First-principles data

Q: What does r2SCAN+rVV10 give for LiCrBr4 (P2/m) (remark: the magnetic order is undecided)?
A: The magnetic moment is 3.0 μB per formula unit.

Task: estimate the r2SCAN meta-GGA result for Li<sub>2</sub>IrIn (F-43m).
Answer: magnetic moment 0.00 μB per formula unit

Task: estimate the r2SCAN+rVV10 result for MgGe<sub>2</sub>Bi<sub>2</sub> (C2/m).
Answer: net moment per formula unit 0.00 μB

Task: estimate the DFT (PBEsol) result for BaIn<sub>2</sub>Pb<sub>2</sub> (I4/mmm).
Answer: total magnetic moment 0.00 μB/formula unit